DFT results

DFT (PBEsol) gives Ge2ZrTiO6 [Fm-3m] a conventional cell volume of 497.6 Å³ and a number of formula units Z of 4.
r2SCAN meta-GGA predicts that La2CoSn4 [Amm2] has a conventional cell volume of 371.8 Å³ and a number of atoms in the cell of 14.
DFT (PBEsol) predicts that Pd2Au2Ag3 [C2/m] has a conventional cell volume (Z = 2) of 224.8 Å³.
PET-MAD-S 1.6 (machine-learned potential) gives YNi2B2 [Fddd] (remark: doubtful: it relaxed to a cell whose proportions differ from the given one's by over 8%) a conventional cell volume (40 atoms) of 490.2 Å³.
r²SCAN+rVV10 gives Zr2ICl5 [Amm2] a conventional cell volume of 467.2 Å³ and a number of atoms in the cell of 16.
HSE12 predicts that SrMg4 [I4/m] has a conventional cell volume (10 atoms) of 282.8 Å³.
DFT (PBEsol) gives AsTaO4 [Pnc2] a conventional cell volume (Z = 2) of 149.2 Å³.
PET-MAD-S 1.6 (machine-learned potential) gives GaSc2N3 [P3m1] a conventional cell volume (Z = 2) of 159.2 Å³ and a volume per atom of 13.26 Å³.